r2SCAN meta-GGA predicts that Zn$_3$NiSc$_{10}$ (#194) has an E_above_hull of 0.0 meV/atom, an energy of cohesion of 3.81 eV atom⁻¹, a N(E$_F$) of 0.49 per eV per atom, a band-structure Sommerfeld coefficient γ$_{band}$ of 16.1 mJ/(mol K²) and a D$_{calc}$ of 4.00 g/cm³.
r2SCAN meta-GGA predicts that TaB (Cmcm) has a wavenumber of the lowest-lying optical phonon at the Brillouin zone centre (negative if imaginary) of 168.2 1/cm, an average linear CTE at room temperature of 4.788 ×10⁻⁶ K⁻¹, an average Grüneisen parameter at room temperature of 1.563, a heat capacity at room temperature under constant pressure of 37.64 J/(mol K) and a third-law entropy at 298.15 K of 37.50 J/(mol K). Experimentally, it has a heat capacity of 47.34 J/(mol K) (CrB type).
PBEsol+DMFT predicts that SnCoLa$_2$ (#160) has an electronic heat capacity coefficient of 15.112 mJ/(mol K²).
r2SCAN+rVV10 gives C$_{16}$H$_{12}$MnN$_8$ (#15) a lattice vibrational entropy at 50 K of 67 J/(mol K), a lattice vibrational entropy at 100 K of 163 J/(mol K), a lattice vibrational entropy at 200 K of 322 J/(mol K), a lattice vibrational entropy at 298 K of 455 J/(mol K), a lattice vibrational entropy at 600 K of 796 J/(mol K) and a lattice vibrational entropy at 1000 K of 1140 J/(mol K).
r2SCAN meta-GGA gives CoFe (#227) an E_above_hull of 120 meV/atom, an energy of cohesion of 4.79 eV atom⁻¹, a N(E$_F$) of 0.64 per eV per atom, a band-structure Sommerfeld coefficient γ$_{band}$ of 3.02 mJ/(mol K²) and a D$_{calc}$ of 8.40 g/cm³. In experiments on CoFe (wairauite, Pm-3m), the density is 8.2 g/cm³.
r2SCAN meta-GGA predicts that BaMg2Pd2Ga2 (R-3m) has an E_above_hull of 105 meV/atom, an energy of cohesion of 3.31 eV atom⁻¹, a N(E$_F$) of 0.55 per eV per atom, a band-structure Sommerfeld coefficient γ$_{band}$ of 9.17 mJ/(mol K²) and a D$_{calc}$ of 5.90 g/cm³.
PET-OMAD-S (machine-learned potential) gives Sc$_6$Mg$_2$O (#225) a wavenumber of the lowest-lying optical phonon at the Brillouin zone centre (negative if imaginary) of 81.70 1/cm, an average linear CTE at room temperature of 11.01 ×10⁻⁶ K⁻¹, an average Grüneisen parameter at room temperature of 1.095, a heat capacity at room temperature under constant pressure of 206.91 J/(mol K) and a third-law entropy at 298.15 K of 249.12 J/(mol K).
r2SCAN meta-GGA gives SnCr$_4$GeC$_2$ (#187) an E_above_hull of 22 meV/atom, an energy of cohesion of 4.54 eV atom⁻¹, a N(E$_F$) of 0.49 per eV per atom, a band-structure Sommerfeld coefficient γ$_{band}$ of 9.20 mJ/(mol K²), a D$_{calc}$ of 6.85 g/cm³ and a formation energy with SOC of -0.004 eV atom⁻¹.
PBEsol+DMFT predicts that CaRh3GaGe (P-6m2) has an electronic heat capacity coefficient of 6.828 mJ/(mol K²).
r2SCAN+rVV10 predicts that K$_3$BP$_2$ (#15) has a lattice vibrational entropy at 50 K of 30.6 J/(mol K), a lattice vibrational entropy at 100 K of 84.6 J/(mol K), a lattice vibrational entropy at 200 K of 160.8 J/(mol K), a lattice vibrational entropy at 298 K of 211.8 J/(mol K), a lattice vibrational entropy at 600 K of 308.4 J/(mol K) and a lattice vibrational entropy at 1000 K of 382.8 J/(mol K).
r2SCAN meta-GGA predicts that ZnAu$_5$La$_6$ (#71) has an E_above_hull of 51 meV/atom, an energy of cohesion of 4.27 eV atom⁻¹, a N(E$_F$) of 0.69 per eV per atom, a band-structure Sommerfeld coefficient γ$_{band}$ of 19.7 mJ/(mol K²), a D$_{calc}$ of 9.71 g/cm³ and a formation energy with SOC of -0.771 eV atom⁻¹.
r2SCAN meta-GGA gives LaBN (Cmcm) an E_above_hull of 65 meV/atom, an energy of cohesion of 6.19 eV atom⁻¹, a N(E$_F$) of 0.27 per eV per atom, a band-structure Sommerfeld coefficient γ$_{band}$ of 1.92 mJ/(mol K²) and a D$_{calc}$ of 6.33 g/cm³.